{"formula": "MgCdHgTe3", "sg": "P-4m2, no. 115", "xc": "GGA-PBEsol", "volume of the conventional unit cell [Å³]": 407.9, "number of formula units Z": 2}
{"formula": "ordered Mg0.5Cd0.5S", "sg": "P-4m2, no. 115", "xc": "PET-OMat-S (machine-learned potential)", "unit cell volume [Å³]": 98.31, "number of atoms in the cell": 4}